Crystal; Space group; Case; Functional; κ_l,avg (300 K) [W/(m·K)]; κ_L (⊥ c, 300 K) [W/(m·K)]; Lattice thermal conductivity parallel to c (300 K) [W/(m·K)]; Orientation-averaged phonon thermal conductivity at room temperature for isotopically pure material [W/(m·K)]
ilmenite-type ZnSiO3; -; -; PET-OMat-S (machine-learned potential); 9.272; 10.63; 6.546; 9.473
SrCaO2; P4/mmm; 1 + 1 superlattice; PET-MAD-S 1.6 (machine-learned potential); 6.634; 7.101; 5.700; 6.658